Computed values

hybrid DFT (HSE06) run on Ti6Co2NiPd3 (Cmmm) finished: unit cell volume (Z = 2) = 337.6 Å³
DFT (r2SCAN) run on Mn3Ta3C (No. 99) finished: unit cell volume (7 atoms) = 100.0 Å³, volume per atom = 14.29 Å³
DFT-PBEsol run on IrPtBaSi2 (No. 119) finished: cell volume = 202.7 Å³, number of atoms in the cell = 10
DFT-PBEsol run on ZnCdMgS3 (No. 44) finished: conventional cell volume = 264.7 Å³, number of atoms in the cell = 12